DFT results

compound, space group, functional, result
HgNF, P2₁/c, r2SCAN+rVV10, cell volume 238.1 Å³; number of formula units Z 4
C₁₀H₁₁Br₂CuNO₅S, P-1, r2SCAN+rVV10, volume of the conventional unit cell (Z = 2) 660.9 Å³
Mg4La4Al3CdIn4, P-43m, DFT-PBEsol, unit cell volume (Z = 1) 393.0 Å³
AuAgCs₂Te₂, Amm2, DFT-PBEsol, unit cell volume 428.5 Å³; number of formula units Z 2
Rh₂Y₂CaGeSi₂, Cmcm, DFT (r2SCAN), unit-cell volume (Z = 4) 627.8 Å³
BaSrPb2O6, Pmc21, DFT (r2SCAN), volume of the unit cell 306.2 Å³; number of formula units Z 2
spinel In₂CdSe₄, -, DFT-PBEsol, conventional cell volume 1476 Å³; number of atoms in the cell 56
NbGeP, P4/nmm, HISS, unit-cell volume (Z = 2) 93.53 Å³